Simulation summary

Within r2SCAN+rVV10 with HSE06 band edges, interstitial H in AsP5 [Cm] (in the growth that favours it most) is found to have a midgap formation energy of 1.58 eV.
A vacant B site (Va$_\text{B}$) in Sr$_{3}$SbBO$_{3}$ [P6$_{3}$/mmc, hexagonal] (in the growth that favours it most) was studied in r2SCAN with HSE06 band edges, where its midgap formation energy equals 4.97 eV.
Substitutional In on the Cd site (In$_\text{Cd}$) in chalcopyrite cadmium tin arsenide (in the growth that favours it most) was studied in r2SCAN+rVV10 with HSE06 band edges (remark: further charges may be stable), where its midgap formation energy equals -0.23 eV.
Ca on Ag's site in CaAgP [P-62m] (in the growth that favours it most) was studied in r2SCAN with HSE06 band edges, where its midgap formation energy equals 0.95 eV.
Within r2SCAN with HSE06 band edges, substitutional La on the Ca site (La$_\text{Ca}$) in alpha-calcium hydride (in the growth that favours it most) (remark: further charges may be stable) is found to have a midgap formation energy of -0.37 eV.
Within r2SCAN with HSE06 band edges, substitutional Co on the Zr site (Co$_\text{Zr}$) in Mg$_{4}$ZrN$_{4}$ [P$\bar{1}$, triclinic] (in the growth that favours it most) is found to have a midgap formation energy of 2.06 eV.
Substitutional Li on the Mg site (Li$_\text{Mg}$) in ordered Mg$_{0.8}$Hg$_{0.2}$S [R3m, rhombohedral] (site 3a at 0 0 0, in the growth that favours it most) was studied in r2SCAN with HSE06 band edges, where its midgap formation energy equals 0.10 eV.
Within r2SCAN with HSE06 band edges, a vacant Os site (Va$_\text{Os}$) in marcasite-type osmium ditelluride (in the growth that favours it most) (remark: further charges may be stable) is found to have a midgap formation energy of 1.07 eV.
A vacant Hf site (Va$_\text{Hf}$) in Hf$_{3}$Ni$_{4}$Bi$_{4}$ [I$\bar{4}$2m, tetragonal] (site 4d at 0 0.5 0.25, in the growth that favours it most) was studied in r2SCAN with HSE06 band edges (remark: further charges may be stable), where its midgap formation energy equals 2.71 eV.
Substitutional Nb on the Zr site (Nb$_\text{Zr}$) in Zr$_{3}$Sn$_{2}$Se$_{8}$ [C2/m, monoclinic] (site 4h at 0 0.26 0.5, in the growth that favours it most) was studied in r2SCAN+rVV10 with HSE06 band edges, where its midgap formation energy equals 0.57 eV.
Within r2SCAN with HSE06 band edges, a Se-on-O antisite defect (Se$_\text{O}$) in bismuth copper oxyselenide (BiCuOSe) [P4/nmm, tetragonal] (in the growth that favours it most) is found to have a midgap formation energy of 2.46 eV.
Within r2SCAN with HSE06 band edges, interstitial O (O$_\text{i}$) in Li$_{8}$Ta$_{2}$O$_{9}$ [P$\bar{1}$, triclinic] (in the growth that favours it most) is found to have a midgap formation energy of 1.07 eV.